At the DFT-PBEsol level, Ti3Bi in P63/mmc (remark: doubtful: differences from other cells or methods may come from unequal k-meshes, smearings or other settings) shows a frequency of the lowest Γ-point optical mode (negative values denote imaginary frequencies) of 36.00 1/cm.
At the DFT-HSE06 level, Cs2AlH5 in I4mm shows a computed min. direct gap of 2.89 eV.